At the MS-PBEl level, Ta$_2$Li intermetallic (P2$_1$/m) (P = 10 GPa) (remark: doubtful: the cell isn't fully relaxed) shows an atomic volume of 16 A^3/atom.